Simulation summary

compound & symmetry & theory & remark & result \\
\hline
gray tin (tin) & - & DFT-r2SCAN & - & unit cell volume 283.4 Å³; number of atoms in the cell 8; volume per atom 35.42 Å³ \\
CuIn & P6$_{3}$/mmc & r2SCAN+rVV10 & - & unit cell volume 73.27 Å³; number of atoms in the cell 4; volume per atom 18.32 Å³ \\
Cu4S2SeTe & R3m & PET-OMAD-S (machine-learned potential) & - & unit cell volume (hexagonal axes) 459.0 Å³; number of formula units Z 3; volume per atom 19.12 Å³ \\
ordered CdS$_{0.8}$Se$_{0.2}$ & R3m & Stillinger-Weber (force field) & - & unit cell volume (hexagonal axes, 30 atoms) 761.6 Å³ \\
Fe$_{2}$Ge$_{2}$La & I4/mmm & DFT-PBE & - & unit cell volume (10 atoms) 174.7 Å³; volume per atom 17.47 Å³ \\
CH$_{6}$CaCl$_{3}$N$_{3}$ & Pnma & r2SCAN+rVV10 & - & unit cell volume 888.2 Å³; number of formula units Z 4 \\
Fr$_{4}$Li$_{3}$NaTe$_{4}$ & I-42m & PET-MAD-S 1.6 (machine-learned potential) & - & unit cell volume 904.6 Å³; number of formula units Z 2 \\
AgAlGeSe$_{4}$ & I-4 & DFT-HSE06 & - & unit cell volume 358.7 Å³; number of atoms in the cell 14 \\
HILa$_{5}$Si$_{2}$ & I4/mcm & DFT-PBEsol & - & unit cell volume (36 atoms) 914.4 Å³ \\
AsO$_{3}$Y & R3m & DFT-r2SCAN & - & unit cell volume (hexagonal axes) 260.7 Å³; number of atoms in the cell 15 \\
NbS$_{4}$Sn & Pmmn & rev-vdW-DF2 & - & unit cell volume (Z = 2) 257.8 Å³ \\
Ti3Ir & Fm-3m & r2SCAN-L & doubtful: the cells may be in different spin or electronic states, so their differences needn't come from the stated change & unit cell volume (Z = 4) 247.7 Å³ \\
Chevrel-phase MgMo$_{3}$Se$_{4}$ & P-1 & DFT-r2SCAN & - & unit cell volume (16 atoms) 334.4 Å³ \\
CrFe$_{3}$Zr$_{2}$ & Amm2 & DFT-PBE & - & unit cell volume (24 atoms) 348.0 Å³ \\
BaLaMg$_{4}$ & F-43m & DFT-PBEsol & - & unit cell volume 711.6 Å³; number of formula units Z 4 \\
AlSn2Ge2TaO12 & Cmm2 & DFT-r2SCAN & - & unit cell volume 379.4 Å³; number of formula units Z 2; volume per atom 10.54 Å³ \\
Ga$_{2}$O$_{5}$Si & P2$_{1}$/m & DFT-r2SCAN & - & unit cell volume (16 atoms) 189.8 Å³ \\
BaMg$_{2}$Sb$_{2}$ & I4/mmm & optB88-vdW & - & unit cell volume (Z = 2) 311.6 Å³ \\
ScAlN2 & Imma & MACE-MPA-0 (machine-learned potential) & - & unit cell volume (32 atoms) 323.4 Å³; volume per atom 10.11 Å³ \\
AlInSb$_{2}$ & Pmm2 & PET-MAD-S 1.6 (machine-learned potential) & - & unit cell volume 101.5 Å³; number of formula units Z 1 \\
CsNaMgPb & Ama2 & DFT-PBEsol & - & unit cell volume 635.8 Å³; number of formula units Z 4; volume per atom 39.74 Å³ \\
GeTiY & P4/nmm & DFT-PBEsol & - & unit cell volume (Z = 2) 122.0 Å³ \\
YGe2 & I41/amd & r2SCAN+SOC & - & unit cell volume (12 atoms) 259.6 Å³; volume per atom 21.63 Å³ \\
BrGe$_{4}$SiY$_{3}$ & Pmmn & r2SCAN+rVV10 & - & unit cell volume 391.0 Å³; number of atoms in the cell 18 \\